r2SCAN predicts that HfV$_{2}$N (space group Cmmm, #65) (same cell size and shape as HfTi$_{2}$N) has an electronic density of states near the Fermi level (within about 0.2 eV) of 0.774 states/eV per atom, an average Fermi velocity of 2.716 10⁵ m/s, a spin polarisation near the Fermi level of 14.88 % and a maximum local spin moment of 0.494 μB. r2SCAN predicts that BaAgO2 (space group Cmmm) (on the lattice of SrAgO2) has an electronic density of states near the Fermi level (within about 0.2 eV) of 0.364 states/eV per atom. PBEsol gives Ta$_{3}$Ni$_{4}$ (space group I4/mmm, #139) an electronic density of states near the Fermi level (within about 0.2 eV) of 0.518 states/eV per atom. HSE06 predicts that CoPdSi (space group F$\bar{4}$3m, #216) (same cell size and shape as IrPdSi) has an electronic density of states near the Fermi level (within about 0.2 eV) of 0.435 states/eV per atom, a spin polarisation near the Fermi level of -11.47 % and a maximum local spin moment of 1.778 μB. r²SCAN-L predicts that the (0001) surface of V4Mo (space group R-3m) (17.4 Å film) has an electronic density of states near the Fermi level (within about 0.2 eV) of 1.548 states/eV per atom. HSE06 gives Pb4GeSn3 (space group P2) an electronic density of states near the Fermi level (within about 0.2 eV) of 0.122 states/eV per atom, a VRH shear modulus G of 18.29 GPa, a Young's modulus (Voigt–Reuss–Hill average) of 47.04 GPa, a polycrystalline Poisson's ratio ν (Hill average) of 0.286, a longitudinal wave velocity of the polycrystalline aggregate of 2.928 km/s and an aggregate shear-wave velocity V$_{S}$ of 1.602 km/s. LDA gives BaSrCuAg (space group F$\bar{4}$3m, #216) an electronic density of states near the Fermi level (within about 0.2 eV) of 0.732 states/eV per atom and an average Fermi velocity of 4.868 10⁵ m/s. r2SCAN predicts that Ti$_{4}$CN$_{3}$ (space group P2/m, #10) has an electronic density of states near the Fermi level (within about 0.2 eV) of 0.335 states/eV per atom.